Ge3C2(110) surface (space group Imm2) (4.9 Å thick) was studied in DFT-r2SCAN, where its γ_surf equals 1.7 J m-2.
Within DFT-r2SCAN, BaCo2Ga3Al6 (space group P6/mmm) is found to have a modulus of rigidity (G) of 65.2 GPa, an E of 157 GPa, a Poisson's ratio of 0.21, a density of 4.90 g/cm3, a B of 89.9 GPa and a Ranganathan–Ostoja-Starzewski anisotropy index of 0.05.
Within DFT-r2SCAN, ordered In0.2Ga0.8As0.2P0.2Sb0.6 (space group P1) is found to have a ΔHf of -0.3 eV/atom.
CaY2PdO6 (space group P2_1/c) was studied in DFT-r2SCAN, where its band gap pressure coefficient equals 18.0 meV/GPa, its calculated band gap volume deformation potential equals -2.53 eV, its calculated hydrostatic deformation potential of the lowest direct gap (dE/d ln V) equals -2.07 eV and its B equals 141 GPa.
Within DFT-r2SCAN, Pd4Zn3Si (space group I4/mmm) is found to have a principal EFG component Vzz at the Pd site of -2.31 ×10²¹ V/m², a quadrupole asymmetry parameter for palladium of 0.73, an absolute value of the nuclear quadrupole coupling constant of palladium of 36.8 MHz, a Pd NQR frequency ν_NQR (highest line) of 10.2 MHz, a principal EFG component Vzz at the Si site of -0.06 ×10²¹ V/m² and a quadrupole asymmetry parameter for silicon of 0.00.
Within DFT-r2SCAN, PdAg (space group Pmmn) is found to have a number of electrons in occupied 4d states per Pd atom of 9.5, an EF-referenced center of mass of the occupied Pd 4d partial DOS of -2.02 eV, a number of electrons in occupied 4d states per Ag atom of 9.9 and an EF-referenced center of mass of the occupied Ag 4d partial DOS of -4.35 eV.
Ra4AsBr4 (space group C2/m) was studied in r2SCAN+rVV10, where its spectral width of the hyperbolic regime equals 0.26 eV and its average interband ε₂ between 800 and 2500 nm equals 1.6.
The (311) surface of spinel CdFe2O4 (space group Fd-3m) (ending in half a plane of Fe over 2 O, from the bulk band edges) was studied in DFT-HSE06, where its surface ionization potential equals 6.3 eV.
Within DFT-PBEsol, AgSnF6 (space group P-1) (under biaxial strain of +3% in the (001) plane) is found to have a DOS near EF (about ±0.2 eV) of 0.588 states/eV per atom, a strain-induced change in total energy of 0.847 meV atom⁻¹ and a mean biaxial stress (tension positive) of 0.289 GPa.
Within DFT-r2SCAN, CoIrAl2 (space group Fm-3m) is found to have a L* value of 75.
Within DFT-r2SCAN, Cu2ZnSiS2Se2 (space group C2) is found to have a ΔHf of -0.6 eV/atom.
Within r2SCAN+rVV10, Sr2PuS4 (space group Pbam) is found to have a calculated energy band gap of 0.6 eV.